Formula & Method & Remark & out-of-plane static εr of the film \\
\hline
LaOF(001) (P4/nmm) grown on ZrN(100) (Fm-3m) & r2SCAN+rVV10 & this method missed its lab check & 10.7 \\